Simulation summary

compound  method  remark  S$_{vib}$(300 K) [k_B per atom]  zero-point energy (ZPE) [meV/atom]
amorphous 50.3HfO$_2$–22.7Ta$_2$O$_5$–27GeO$_2$ (mol%)  r²SCAN+rVV10  a learned potential made the glass  2.41  71.8
amorphous 80.2SiO$_2$–16.8B$_2$O$_3$–3P$_2$O$_5$ (mol%)  r²SCAN+rVV10  a learned potential made the glass  1.67  111